DFT results

Ca2CdZnSe4 in Amm2 / SevenNet-0 (machine-learned potential) / relative energy vs. I-42m ordering: 8.121 meV/atom